Simulation summary

RbRa2Ta3O10 (rubidium radium tantalum oxide) (Amm2) was studied in r²SCAN, harmonic, where its r2SCAN frequency of the lowest optical mode at Γ (negative values denote imaginary frequencies) equals 35 cm⁻¹, its highest Γ-point phonon frequency without LO-TO splitting (r2SCAN) equals 905 cm⁻¹, its lowest wavenumber of the cell-doubling phonons calculated with r2SCAN (negative if imaginary) equals 16 cm⁻¹, its softest unstable phonon frequency calculated with the r2SCAN functional (negative, or 0 if there is none) equals 0 cm⁻¹, its maximum phonon frequency (r2SCAN) equals 929 cm⁻¹ and its first moment of the normalized r2SCAN phonon density of states equals 308 cm⁻¹. Within r²SCAN, harmonic, Ac2HAsO2 (Imm2) is found to have a r2SCAN frequency of the lowest optical mode at Γ (negative values denote imaginary frequencies) of 56 cm⁻¹, a highest Γ-point phonon frequency without LO-TO splitting (r2SCAN) of 1900 cm⁻¹, a lowest wavenumber of the cell-doubling phonons calculated with r2SCAN (negative if imaginary) of 16 cm⁻¹, a softest unstable phonon frequency calculated with the r2SCAN functional (negative, or 0 if there is none) of 0 cm⁻¹, a maximum phonon frequency (r2SCAN) of 2021 cm⁻¹ and a first moment of the normalized r2SCAN phonon density of states of 311 cm⁻¹. HfBe2Ge2 (hafnium beryllium germanide) (P-3m1) (element: Ge) was studied in r²SCAN, harmonic, where its r2SCAN frequency of the lowest optical mode at Γ (negative values denote imaginary frequencies) equals 102 cm⁻¹, its highest Γ-point phonon frequency without LO-TO splitting (r2SCAN) equals 512 cm⁻¹, its lowest wavenumber of the cell-doubling phonons calculated with r2SCAN (negative if imaginary) equals -24 cm⁻¹, its softest unstable phonon frequency calculated with the r2SCAN functional (negative, or 0 if there is none) equals -24 cm⁻¹ and its maximum phonon frequency (r2SCAN) equals 531 cm⁻¹. Within r²SCAN, harmonic, Cu4TiTe4 (copper titanium telluride) (P-43m) is found to have a r2SCAN frequency of the lowest optical mode at Γ (negative values denote imaginary frequencies) of 62 cm⁻¹, a highest Γ-point phonon frequency without LO-TO splitting (r2SCAN) of 285 cm⁻¹, a lowest wavenumber of the cell-doubling phonons calculated with r2SCAN (negative if imaginary) of 40 cm⁻¹, a softest unstable phonon frequency calculated with the r2SCAN functional (negative, or 0 if there is none) of 0 cm⁻¹, a maximum phonon frequency (r2SCAN) of 294 cm⁻¹ and a first moment of the normalized r2SCAN phonon density of states of 137 cm⁻¹.